Computed values

gallium tantalate (GaTaO4) [Pnc2] by r2SCAN → Ga 4s PDOS per atom integrated over occupied states 0.5, mean energy of the filled gallium 4s states measured from the valence band edge -5.84 eV, Ga 4p PDOS per atom integrated over occupied states 0.7, mean energy of the filled gallium 4p states measured from the valence band edge -3.87 eV, Ta 5d PDOS per atom integrated over occupied states 2.3, mean energy of the filled tantalum 5d states measured from the valence band edge -3.94 eV
PdCaSi [Pnma] by r2SCAN → Pd 4d PDOS per atom integrated over occupied states 9.4, occupied Pd 4d band centre relative to E_F -3.61 eV, Si 3p PDOS per atom integrated over occupied states 3.3, occupied Si 3p band centre relative to E_F -2.68 eV
Pa2CaSe6 [C2/m] by r²SCAN+rVV10 → Pa 6d PDOS per atom integrated over occupied states 2.8, Pa 5f PDOS per atom integrated over occupied states 1.7, mean energy of the filled protactinium 5f states measured from the valence band edge -0.92 eV, Se 4p PDOS per atom integrated over occupied states 4.4, mean energy of the filled selenium 4p states measured from the valence band edge -1.50 eV
Rb2NaTlF6 [Fm-3m] by r2SCAN → Rb 4p PDOS per atom integrated over occupied states 6.0, mean energy of the filled rubidium 4p states measured from the valence band edge -7.09 eV, Tl 6s PDOS per atom integrated over occupied states 0.6, mean energy of the filled thallium 6s states measured from the valence band edge -4.27 eV, Tl 6p PDOS per atom integrated over occupied states 0.6, mean energy of the filled thallium 6p states measured from the valence band edge -2.18 eV
Au3Zr3Mg2 [P63/mcm] by r2SCAN → Zr 4d PDOS per atom integrated over occupied states 3.2, occupied Zr 4d band centre relative to E_F -2.05 eV, Au 5d PDOS per atom integrated over occupied states 9.6, occupied Au 5d band centre relative to E_F -5.56 eV
In8PdMg2 [P4/mmm] by r2SCAN → Pd 4d PDOS per atom integrated over occupied states 9.3, occupied Pd 4d band centre relative to E_F -3.55 eV, In 5s PDOS per atom integrated over occupied states 1.2, occupied In 5s band centre relative to E_F -5.21 eV, In 5p PDOS per atom integrated over occupied states 2.1, occupied In 5p band centre relative to E_F -3.48 eV
Zn3Au6Ag [P21/m] by r2SCAN → Ag 4d PDOS per atom integrated over occupied states 9.9, occupied Ag 4d band centre relative to E_F -4.56 eV, Au 5d PDOS per atom integrated over occupied states 9.8, occupied Au 5d band centre relative to E_F -4.79 eV, Zn 3d PDOS per atom integrated over occupied states 10, occupied Zn 3d band centre relative to E_F -7.87 eV
AuPd3Te8 [C2/m] by r²SCAN+rVV10 → Te 5p PDOS per atom integrated over occupied states 4.1, occupied Te 5p band centre relative to E_F -3.48 eV
C12H19NOZn [P-1] by r²SCAN+rVV10 → N 2p PDOS per atom integrated over occupied states 3.7, mean energy of the filled nitrogen 2p states measured from the valence band edge -5.27 eV, H 1s PDOS per atom integrated over occupied states 0.7, mean energy of the filled hydrogen 1s states measured from the valence band edge -5.59 eV, Zn 3d PDOS per atom integrated over occupied states 9.9, mean energy of the filled zinc 3d states measured from the valence band edge -4.85 eV
VNb4Ta [P-3m1] by r2SCAN → Ta 5d PDOS per atom integrated over occupied states 3.9, occupied Ta 5d band centre relative to E_F -1.78 eV, Nb 4d PDOS per atom integrated over occupied states 4.3, occupied Nb 4d band centre relative to E_F -1.75 eV, V 3d PDOS per atom integrated over occupied states 3.7, occupied V 3d band centre relative to E_F -1.48 eV
MnS3O9 [Cc] by r²SCAN+U → Mn 3d PDOS per atom integrated over occupied states 5.1, mean energy of the filled manganese 3d states measured from the valence band edge -2.13 eV, S 3p PDOS per atom integrated over occupied states 1.6, mean energy of the filled sulfur 3p states measured from the valence band edge -6.51 eV, O 2p PDOS per atom integrated over occupied states 4.8, mean energy of the filled oxygen 2p states measured from the valence band edge -3.90 eV
GaCu3La2 [Pmm2] by r2SCAN → Ga 4s PDOS per atom integrated over occupied states 1.2, occupied Ga 4s band centre relative to E_F -6.30 eV, Ga 4p PDOS per atom integrated over occupied states 2.3, occupied Ga 4p band centre relative to E_F -1.91 eV